{"compound": "monoclinic zinc arsenate", "space_group": "P21/c", "system": "Co_Zn center, Wyck. 2a, frac. coords. 0 0 0", "method": "r2SCAN with HSE06 band edges", "remark": "further charges may be stable", "ZPL energy for electron capture by the +1 charge state [eV]": 2.73, "structural relaxation energy after a defect of charge +1 captures an electron [eV]": 0.83, "mean energy of the phonons coupled to electron capture by a center of charge +1 [meV]": 73, "lower bound on the Huang–Rhys factor S for electron capture in charge state +1": 11.4, "PL peak position for radiative electron capture by the +1 charge state [eV]": 1.90}
{"compound": "Ca2SnO4", "space_group": "Imma", "system": "Al on Sn's site", "method": "r2SCAN with HSE06 band edges", "remark": "further charges may be stable", "ZPL energy for electron capture by the 0 charge state [eV]": 2.24, "structural relaxation energy after a defect of charge 0 captures an electron [eV]": 1.06, "mean energy of the phonons coupled to electron capture by a center of charge 0 [meV]": 58, "lower bound on the Huang–Rhys factor S for electron capture in charge state 0": 18.4, "classical CC-diagram barrier to nonradiative electron trapping by a defect of charge 0 [eV]": 0.33, "PL peak position for radiative electron capture by the 0 charge state [eV]": 1.19}